Compound & Space group & Method & Calculated layer band gap [eV] \\
\hline
TiTe₅ & Cm, #8 & DFT-HSE06 & 0.59 \\
BiUSe₄ & C2/m, #12 & DFT-HSE06 & 1.78 \\